First-principles data

formula; space group; method; result
SrMn15TeS15; Cm; HSE; "volume of the unit cell (64 atoms) 1196 Å³; volume per atom 18.68 Å³"
Cd5Se3Te2; R-3m; MACE-MPA-0 (machine-learned potential); "volume of the unit cell (hexagonal axes) 772.2 Å³; number of formula units Z 3; volume per atom 25.74 Å³"
YMoAs3; P2_1/m; MACE-MPA-0 (machine-learned potential); "volume of the unit cell 303.0 Å³; number of formula units Z 2; volume per atom 30.30 Å³"
K2Ni3S4; Fddd; GGA-PBE; "volume of the unit cell (Z = 8) 1562 Å³; volume per atom 21.70 Å³"
VP; I4_1md; optB86b-vdW; volume of the unit cell (Z = 4) 105.4 Å³
LaOI; P4/nmm; SevenNet-l3i5+D3(BJ) (machine-learned potential); "volume of the unit cell 156.6 Å³; number of atoms in the cell 6"
B2AsN; P-4m2; rev-vdW-DF2; volume of the unit cell (Z = 1) 38.58 Å³
Sn2CO6; C222; r²SCAN; "volume of the unit cell 294.6 Å³; number of atoms in the cell 18"
MgHfPdIn; F-43m; DFT-LDA; "volume of the unit cell 288.2 Å³; number of formula units Z 4"
TaMnNi2; I4/mmm; r2SCAN-L; volume of the unit cell (8 atoms) 101.6 Å³
θ-CuAl2; I4/mcm; GGA-PBEsol; "volume of the unit cell 173.4 Å³; number of formula units Z 4"
TaWN; P4/nmm; TPSS; "volume of the unit cell 74.78 Å³; number of formula units Z 2"